Calculated properties

[r2SCAN+rVV10] Rb2Zn2Te3 (space group C2/m): cell volume V = 987.6 Å³, number of atoms in the cell = 28